According to r2SCAN, ordered Mg3In0.5Al0.5 (P4/mmm) has an energy above hull of 9 meV/atom, a cohesive energy of 2.08 eV/atom, a states at Fermi level of 0.38 per eV per atom, an unenhanced Sommerfeld coefficient of 3.60 mJ/(mol K²) and a density of 2.78 g/cm³.
At the r2SCAN level, Y6Al2Sb (Immm) shows an energy above hull of 85 meV/atom, a cohesive energy of 4.31 eV/atom, a states at Fermi level of 0.67 per eV per atom, an unenhanced Sommerfeld coefficient of 14.22 mJ/(mol K²), a density of 4.63 g/cm³ and a formation energy with spin-orbit coupling of -0.479 eV/atom.
According to r2SCAN, MnPd9Sn2 (P4/mmm) has an energy above hull of 14 meV/atom, a cohesive energy of 4.33 eV/atom, a states at Fermi level of 0.58 per eV per atom, an unenhanced Sommerfeld coefficient of 16.4 mJ/(mol K²), a density of 11.06 g/cm³ and a formation energy with spin-orbit coupling of -0.436 eV/atom.
At the r2SCAN, harmonic level, Cu4W5O17 (P-1) shows a ratio of the lowest phonon gap's upper edge to its lower (1 if there is no gap) by r2SCAN of 1.02, a zero-point energy by r2SCAN of 66.7 meV per atom and a vibrational entropy at 298 K by r2SCAN of 588 J/(mol K).
According to PBEsol+DMFT, ZnRh2In (Fm-3m) (on the lattice of FeRh2In) has an electronic heat capacity coefficient γ of 3.580 mJ/(mol K²).
According to r2SCAN, Nb25Ni25Ti25Zr25 metallic glass (remark: a learned potential made the glass) has a states at Fermi level of 1 per eV per atom and a bare Sommerfeld coefficient of 2.9 ×10⁻⁴ k_B/K per atom.
At the PBEsol+DMFT level, Pt2CoNi4Al7 (Pm) shows an electronic heat capacity coefficient γ of 19.70 mJ/(mol K²).
At the a learned potential, harmonic, on a structure that the potential relaxed and DFT didn't level, Na4CaFe3P4O16 (P21/c) shows a ratio of the lowest phonon gap's upper edge to its lower (1 if there is no gap) by a learned potential of 1.17, a zero-point energy by a learned potential of 81.5 meV per atom and a vibrational entropy at 298 K by a learned potential of 524 J/(mol K).